Simulation summary

CH3O3 in P2_1/c | r2SCAN+rVV10 | volume of the unit cell: 229.6 Å³ | number of formula units Z: 4 | volume per atom: 8.200 Å³
Rb3KNa2Li2Te4 in Fmm2 | HSE06 | volume of the unit cell: 1666 Å³ | number of formula units Z: 4
Ra2SrPo3 in P-3m1 | PET-MAD-S 1.6 (machine-learned potential) | volume of the unit cell: 276.1 Å³ | number of formula units Z: 1
Cs4CrTe4 in I-42m | r2SCAN | volume of the unit cell (Z = 2): 888.4 Å³
L12 YAl3 in Pm-3m | LDA | volume of the unit cell: 73.24 Å³ | number of atoms in the cell: 4
La3Ag in Pm-3m | r2SCAN+rVV10 | volume of the unit cell (Z = 1): 121.8 Å³
Al2BAs3 in I-4m2 | PET-OMAD-S (machine-learned potential) | volume of the unit cell: 235.4 Å³ | number of atoms in the cell: 12
Ru in Fm-3m | PBEsol | volume of the unit cell: 53.43 Å³ | number of atoms in the cell: 4 | volume per atom: 13.36 Å³
TaNbWMo in Imm2 | r2SCAN | volume of the unit cell: 536.5 Å³ | number of atoms in the cell: 32
cubic Rb2AgSbCl6 | PBEsol | volume of the unit cell: 1158 Å³ | number of atoms in the cell: 40
Ra4ThMo2O12 in R-3m | r2SCAN | volume of the unit cell (hexagonal axes): 906.9 Å³ | number of formula units Z: 3 | volume per atom: 15.91 Å³
VNbS4 in Cmmm | PET-OMat-S (machine-learned potential) | volume of the unit cell: 231.8 Å³ | number of atoms in the cell: 12
BaAgCuSi in R3m | r2SCAN | volume of the unit cell (hexagonal axes): 278.9 Å³ | number of formula units Z: 3
Hf3Rh3Ni2B in P-62m | vdW-DF2 | volume of the unit cell (Z = 1): 137.8 Å³
SrAlPbH in P3m1 | HSE06 | volume of the unit cell (4 atoms): 91.92 Å³
TaTe2 in R-3m | r2SCAN+rVV10 | volume of the unit cell (hexagonal axes): 248.5 Å³ | number of formula units Z: 3
OsO2 in P42/mnm | SevenNet-0 (machine-learned potential) | volume of the unit cell (6 atoms): 66.03 Å³ | volume per atom: 11.01 Å³
Sr4IrCrO8 in Cmmm | PBE+U | volume of the unit cell: 392.0 Å³ | number of atoms in the cell: 28 | volume per atom: 14.00 Å³
KCoTe2 in R3m | LDA | volume of the unit cell (hexagonal axes, Z = 3): 300.3 Å³
ZrNiAl-type ScRuSi | SevenNet-l3i5 (machine-learned potential) | volume of the unit cell: 139.2 Å³ | number of formula units Z: 3
MgCd2O3 in Cc | r2SCAN | volume of the unit cell (24 atoms): 350.6 Å³
SrTiO3 in R-3c | HISS (remark: doubtful) | volume of the unit cell (hexagonal axes, Z = 6): 350.0 Å³
Ba2PTaO6 in Fm-3m | PET-OMAD-S (machine-learned potential) | volume of the unit cell (40 atoms): 538.2 Å³
Cs5AuSn4 in I-4 | PBE | volume of the unit cell: 1022 Å³ | number of atoms in the cell: 20